Computed values

1. SnTiTe4 (space group Cmc21, No. 36): HSE06+D3 net moment 0.00 μB/atom
2. KAu3S2 (space group P-3m1): hybrid DFT (HSE06) calculated least direct gap 2.60 eV, calculated band gap with spin-orbit coupling 1.78 eV, calculated least direct gap with spin-orbit coupling 2.34 eV
3. TiSrN2 (space group P4/nmm, No. 129): DFT (r2SCAN) mean Bader charge (Sr) 1.48 e, mean Bader charge (Ti) 1.96 e, mean Bader charge (N) -1.72 e
4. VBaO3 (space group C2221, No. 20): r2SCAN+U net moment 0.20 μB/atom
5. GaZr2C (space group R-3m, No. 166): DFT (r2SCAN) lattice constant a 3.331 Å, lattice constant c 21.05 Å, density 6.505 g/cm³, mean distance to the nearest neighbour 2.467 Å
6. Ga2TeSe (space group Pnma), sheet, 2 layers: HSE06+D3 surface ionization energy 5.66 eV
7. Fm-3m LaN(100) on Pnma YScO3(100): r2SCAN+rVV10 with HSE06 band edges valence offset (film less substrate) 2.91 eV, conduction offset (film less substrate) -2.75 eV
8. Sn3Co2Mn (space group Cmmm, No. 65), (001) surface: DFT (r2SCAN) (remark: on the MnCo2Sn side of (001), next to Co and Mn) energy of H2O's fragments side by side in r2SCAN -1.21 eV
9. V4MnNiO12 (space group C2, No. 5): r2SCAN+U magnetisation 0.33 T
10. Cu13SnVAs2S16 (space group Cc): DFT (r2SCAN) mean Bader charge (Cu) 0.56 e, mean Bader charge (Sn) 1.55 e, mean Bader charge (V) 1.45 e, mean Bader charge (As) 0.99 e, mean Bader charge (S) -0.76 e
11. PtV2S6 (space group C2/m): r2SCAN+rVV10 nearest neighbours (Pt–S) 2.33 Å, nearest neighbours (V–S) 2.36 Å
12. KRbSb2S4 (space group C2, No. 5): r2SCAN+rVV10 elastic constant (C46) 0.6 GPa